| crystal | space group | method | result |
|---|---|---|---|
| BiSnF5 | P21 | r²SCAN+rVV10 | cell volume (14 atoms) 216.0 Å³; volume per atom 15.43 Å³ |
| UCo2Ga2 | I4/mmm | r²SCAN | cell volume (10 atoms) 161.5 Å³; volume per atom 16.15 Å³ |
| CaBe2Sb2 | P-3m1 | WC | cell volume (Z = 1) 108.0 Å³ |
| GdAgO2 | R-3m | SevenNet-0 (machine-learned potential) | cell volume (hexagonal axes) 212.2 Å³; number of formula units Z 3 |
| W3SiN6 | P21 | r²SCAN | cell volume (Z = 2) 216.0 Å³ |
| Sr2ZrRuO6 | I4/m | GGA-PBE | cell volume 265.8 Å³; number of atoms in the cell 20; volume per atom 13.29 Å³ |
| TaCu2Al | P4/mmm | HSE | cell volume (4 atoms) 55.96 Å³ |
| LaMgGe | P4/nmm | r²SCAN | cell volume 149.0 Å³; number of atoms in the cell 6 |